Calculated properties

orthorhombic ordered Mg0.5Zn0.5S [Pna2_1, orthorhombic] by Boltzmann equation in the hybrid HSE06 -> HSE06 BTE fraction of phonon thermal conductivity arising from intermode tunneling at room temperature 1.34 %, κL,max/κL,min at room temperature (HSE06, BTE) 1.09, lowest principal lattice thermal conductivity (LTC) at room temperature from an HSE06 phonon BTE calculation 12.34 W/(m K), HSE06-BTE average phonon linewidth normalized by frequency at room temperature 1.01 %, average lattice thermal conductivity at room temperature (HSE06) 12.9 W/(m K)